First-principles data

r2SCAN predicts that AlCrSe3 in Pnma has a TMF of 193 K, a Weiss temperature of 193 K and a magnon bandwidth W of 58 meV.
r2SCAN gives Sc5RuIn4 in P4/mmm a TMF of 288 K and a Weiss temperature of 229 K.